Computed values

compound & space group & case & functional & remark & result \\
\hline
Hf2AuGa2 & #127 & - & r2SCAN & - & field gradient Vzz (Hf) -19.0 ×10²¹ V/m²; field gradient's asymmetry (Hf) 0.02; quadrupole coupling size (Hf) 1547 MHz; highest NQR line (Hf) 331 MHz; field gradient Vzz (Ga) -6.11 ×10²¹ V/m²; field gradient's asymmetry (Ga) 0.21 \\
MnCrO4 (manganese chromate) & #63 & (112) facet, terminated by O over O, O and CrO & r²SCAN+U & - & tensile surface stress averaged over directions 0.8 N/m \\
YSc2Sb & #63 & - & r²SCAN+rVV10 & - & log moment slope with log volume 1.33; hydrostatic bulk modulus 67.2 GPa \\
PtSbSe & #198 & - & r2SCAN & - & nearest neighbours (Pt–Sb) 2.65 Å; nearest neighbours (Pt–Se) 2.66 Å \\
Sn0.03125Ge0.96875/Ge0.375Si0.625, strained to Ge (001) & - & - & HSE06 + spin-orbit coupling & - & electron barrier from the first layer into the second -0.426 eV; hole barrier from the first layer into the second 0.414 eV; calculated first layer's gap 0.614 eV; calculated second layer's gap 0.602 eV \\
Sc5Te8 & #12 & - & r²SCAN+rVV10 & - & shear modulus 20 GPa; Young's modulus 50 GPa \\
beta-gallium oxide & - & S_{O}-Zn_{Ga} & HSE06 & S_O(+4) may not be converged; the host may rearrange around S_O(+4) & binding energy (positive if they attract) (S_O(+4) + Zn_Ga(-1) → S_O–Zn_Ga(+3)) 2.20 eV \\
Ba3Ca2Ag4 & #12 & - & r2SCAN & - & mean Bader basin volume (Ba) 35.6 Å³; mean Bader basin volume (Ca) 22.7 Å³; mean Bader basin volume (Ag) 42.0 Å³ \\
BaAg2SnF8 & #10 & - & r2SCAN & - & highest polar longitudinal frequency 580 cm-1 \\
Ba2AgF8 & Immm & - & r2SCAN & - & rms displacement along one axis at 0 K (Ag) 0.039 Å; rms displacement along one axis at 0 K (Ba) 0.039 Å; rms displacement along one axis at 0 K (F) 0.070 Å \\
Y2Si2O7 (yttrium disilicate) & #62 & (010) facet, terminated by Y over 2 O, from the bulk band edges & HSE06 & - & surface electron affinity -1.8 eV \\
CuB4O7 (copper tetraborate) & #63 & - & r2SCAN & - & field gradient Vzz (Cu) -15.6 ×10²¹ V/m²; field gradient's asymmetry (Cu) 0.04; quadrupole coupling size (Cu) 83.2 MHz; highest NQR line (Cu) 41.6 MHz \\